At the GGA-PBE level, Na2Li3Cu2Ge2 (P-3m1) (wavelength: 633, thickness: 10) shows a minimum plasma frequency over polarization directions of 0.22 eV, a 633 nm reflectivity of 39 %, a plasmonic quality factor −ε_1/ε_2 at 633 nm of 0.09, a L* of 70, an a* (redness/greenness) of -6 and a CIE 1976 colour parameter b* of 1.